rhombohedral CaInSSe (No. 160)
functional: HSE12s
lowest optical phonon frequency at Γ (imaginary shown as negative): 69.81 cm^-1

V2MoPd (P4/mmm)
functional: PBEsol
lowest optical phonon frequency at Γ (imaginary shown as negative): 138.8 cm^-1

ZnHg4Se4Te (I-4m2)
functional: MACE-MPA-0 (machine-learned potential)
lowest optical phonon frequency at Γ (imaginary shown as negative): 17.17 cm^-1

cubic Nb3W (No. 223), +1.12% [001]/[110] shear strain
functional: HSE06
lowest optical phonon frequency at Γ (imaginary shown as negative): 83.82 cm^-1